First-principles data

According to r2SCAN, Hf4In2N3 (P-3m1, No. 164) has a cell volume (Z = 1) of 137.7 Å³.
According to r2SCAN+rVV10, AuCu2Tl2Br6 (P-1, No. 2) has a cell volume of 298.9 Å³ and a number of formula units Z of 1.
At the r2SCAN+D4 level, TbBiSe3 (R3m) shows a cell volume (hexagonal axes) of 434.2 Å³ and a number of formula units Z of 3.
At the PET-OMat-S (machine-learned potential) level, PtRu (R-3m, No. 166) shows a cell volume (hexagonal axes, 12 atoms) of 176.5 Å³.
According to PBEsol, Hf7Pb2O16 (R-3, No. 148) has a cell volume (hexagonal axes, Z = 3) of 930.7 Å³ and a volume per atom of 12.41 Å³.
According to r2SCAN, Au3LaSr (Cmcm, No. 63) has a cell volume (20 atoms) of 537.1 Å³.
According to PBE, CeNi4B (P6/mmm) has a cell volume of 152.4 Å³ and a number of atoms in the cell of 12.
According to LDA, BeS2C2N2 (C2, No. 5) has a cell volume of 244.3 Å³ and a number of atoms in the cell of 14.